Computed values

r2SCAN+rVV10 gives tetragonal Zr3GeO8(001) grown on bcc Nb(100) (remark: this method missed its lab check) a bulk static ε_zz of the film material (z along the film normal) of 15.7 and a high-frequency relative permittivity ε_∞ of the film's bulk crystal along the interface normal of 4.56.
DFT (r2SCAN) gives KCdBr3 (space group R-3) a heat of formation of -1.42 eV/atom.
r2SCAN+rVV10 predicts that Ba5IrSb2 (space group Pnma, #62) has an average Bader volume of Ba of 31.1 Å³, an average Bader volume of Ir of 42.4 Å³ and an average Bader volume of Sb of 53.4 Å³.
HSE06 with spin–orbit coupling gives conduction electrons in Cu2ZnSiSe3S (space group Cm, #8) a maximum power factor per unit relaxation time (PF/τ) for Seebeck magnitudes ≥ 100 μV/K at 300 K of 1.7 ×10¹⁰ W/(m K² s) and a maximum power factor per unit relaxation time (PF/τ) for Seebeck magnitudes ≥ 100 μV/K at 600 K of 5.4 ×10¹⁰ W/(m K² s).
DFT (r2SCAN) predicts that CoNiCuGe (space group F-43m, #216) has an average QTAIM charge of Co of 0.07 e, an average QTAIM charge of Ni of -0.15 e, an average QTAIM charge of Cu of 0.06 e and an average QTAIM charge of Ge of 0.03 e.
DFT (r2SCAN) predicts that Ti5WC6 (space group C2/m, #12) has a net spin moment of 0.00 μB per atom.
DFT (r2SCAN) predicts that the (001) face of wollastonite (calcium metasilicate) (space group P-1, #2) (top layer O, then Ca and SiO, from the bulk band edges) has a CBM depth below vacuum of 0.95 eV.
r2SCAN+rVV10 with dielectric-dependent hybrid r2SCAN band edges gives the tetragonal AgAlS2(110)/tetragonal ZnGeP2(110) heterojunction, lattice match 2 (remark: this method missed its lab check) a barrier height for holes going from AgAlS2 to ZnGeP2 of -1.45 eV and a barrier height for electrons going from ZnGeP2 to AgAlS2 of 0.48 eV.
DFT (r2SCAN) predicts that Sr5Cr2O7 (space group Immm, #71) has a calculated bandgap of 1.01 eV.
DFT (r2SCAN) predicts that Y4Rh3Pt (space group P4/mmm, #123) ((110) in-plane biaxial strain of +2%) has an out-of-plane strain normal to (110) of -1.925 %.
DFT (r2SCAN) gives Ca2Pt6Si3 (space group P-62m, #189) an unscreened free-carrier plasma energy ħω_p of 3.40 eV, a lowest principal unscreened plasma frequency of 2.90 eV, a first (lowest) plasmon energy of 13.09 eV, a localized surface plasmon resonance quality factor −ε_1/ε_2 at 633 nm of 0.05, a percentage of solar radiation absorbed by an opaque slab of 44 % and a T_lum (film thickness 10 nm) of 27 %.
DFT (r2SCAN) gives hexagonal-diamond Ge (space group P63/mmc) a C11 of 153 GPa, a C12 of 37.1 GPa, a C13 of 20.7 GPa, a C33 of 175 GPa and a C44 of 44.5 GPa.